First-principles data

## LaSc2Rh (space group P4/mmm)
r2SCAN meta-GGA results
cell volume per atom: 23.4 Å^3/atom

## BiInNi2ThZr (space group Fdd2, orthorhombic)
r2SCAN meta-GGA results
total magnetic moment per atom: 0.00 μB/atom

## BaN6 (space group P21/m, monoclinic)
vdW-DF results
theoretical band-gap energy: 3.73 eV

## NH4NaPO3F·H2O (space group Pc, monoclinic), free holes
r2SCAN + SOC results
remark: The holes are so heavy that they may hop rather than move in bands, which the calculation assumes
S (300 K, doping 1e+18 cm⁻³): 786 μV/K
S (300 K, doping 1e+19 cm⁻³): 588 μV/K
S (300 K, doping 1e+20 cm⁻³): 389 μV/K
S (300 K, doping 1e+21 cm⁻³): 190 μV/K

## O7TiV2 (space group Pa-3, cubic)
r2SCAN meta-GGA results
dν/dP of the highest-wavenumber mode: 8.5 cm-1/GPa
mode gamma of the highest-energy phonon: 0.55
modulus of volume elasticity: 68 GPa

## AsCs2F5O (space group I4mm, tetragonal)
r2SCAN meta-GGA results
one-dimensional rms displacement of Cs atoms at 0 K: 0.050 Å
one-dimensional rms displacement of As atoms at 0 K: 0.045 Å
one-dimensional rms displacement of O atoms at 0 K: 0.070 Å
one-dimensional rms displacement of F atoms at 0 K: 0.073 Å

## α-F3Ga, Ce atom occupying a Ga lattice site (Ce_Ga)
r2SCAN with HSE06 band edges results
number of unpaired spins in charge state +1: 0.00
number of unpaired spins in charge state 0: 1

## NiSnF4 (space group P-1), start: r²SCAN
spin-polarised G0W0@r2SCAN (with r2SCAN+U's spin-orbit coupling added) results
fundamental gap from one-shot GW on top of r2SCAN with SOC included: 5.86 eV
energy separation between spin-up and spin-down conduction band minima from single-shot GW on r2SCAN with SOC: 0.00 eV
energy of the lowest unoccupied d level above the conduction band minimum (G0W0 on r2SCAN, with SOC): 0.21 eV

## V6ZnAl5 (space group Immm), (123) surface, ending in V6ZnAl5 over V6ZnAl5
r2SCAN meta-GGA results
shift of the outer Al atoms toward the vacuum, relative to the slab midplane: 0.15 Å
shift of the outer V atoms toward the vacuum, relative to the slab midplane: -0.13 Å
shift of the outer Zn atoms toward the vacuum, relative to the slab midplane: 0.05 Å

## C8H12ClN3O3S (space group P21, monoclinic)
r2SCAN+rVV10 results
EFG tensor eigenvalue Vzz for S: -26.7 ×10²¹ V/m²
asymmetry parameter η of the S EFG tensor: 0.60
modulus of the sulfur nuclear quadrupole coupling e²Qq/h: 44.8 MHz
highest NQR transition frequency for S: 23.7 MHz
EFG tensor eigenvalue Vzz for Cl: -3.55 ×10²¹ V/m²
asymmetry parameter η of the Cl EFG tensor: 0.27

## Al2CTi6 (space group Fm-3m, cubic)
r2SCAN meta-GGA results
cell volume per atom: 15.5 Å^3/atom

## InGa3Al (space group C2/m)
r2SCAN meta-GGA results
resistivity × MFP, worst axis: 12.4 ×10⁻¹⁶ Ω m²